DFT results

Calculations on orthorhombic Fe1 Ir1 Pt1 V1 in Pmmm with r2SCAN yield a magnetization M of 0.43 μB/atom.